First-principles data

At the r2SCAN level, TlPb2 [P-3m1, No. 164] shows a volume of the unit cell (Z = 1) of 92.91 Å³.

At the r2SCAN level, beta-dimagnesium silicide shows a volume of the unit cell (Z = 4) of 254.6 Å³ and a volume per atom of 21.22 Å³.

According to r2SCAN+rVV10, BiGaO3 [R-3, No. 148] has a volume of the unit cell (hexagonal axes) of 435.3 Å³ and a number of formula units Z of 6.

According to GFN1-xTB (tight binding), PbGe8Si3 [P3m1, No. 156] has a volume of the unit cell (Z = 1) of 300.7 Å³.

According to r2SCAN, LuZr2Be3B3 [P-6m2, No. 187] has a volume of the unit cell of 109.5 Å³ and a number of formula units Z of 1.

At the r2SCAN level, Na3InSiS4 [P2_1, No. 4] shows a volume of the unit cell (Z = 2) of 443.2 Å³ and a volume per atom of 24.62 Å³.

At the EAM (force field) level, ZrPtAl [P6_3/mmc, No. 194] shows a volume of the unit cell (Z = 2) of 113.1 Å³.

According to MACE-MPA-0 (machine-learned potential), KLiTa2O6 [Pmm2] has a volume of the unit cell of 130.0 Å³ and a number of formula units Z of 1.

At the r2SCAN level, Y2FeNiAl4 [Amm2] shows a volume of the unit cell of 289.3 Å³ and a number of atoms in the cell of 16.

At the PBEsol level, In3PAsSb [P3m1, No. 156] shows a volume of the unit cell of 175.4 Å³ and a number of atoms in the cell of 6.

According to r2SCAN+D3(BJ), Hf2PtS6 [P-3m1, No. 164] has a volume of the unit cell (9 atoms) of 190.1 Å³.

At the MACE-MPA-0+D3(BJ) (machine-learned potential) level, PtSnS [P213] shows a volume of the unit cell (12 atoms) of 232.3 Å³.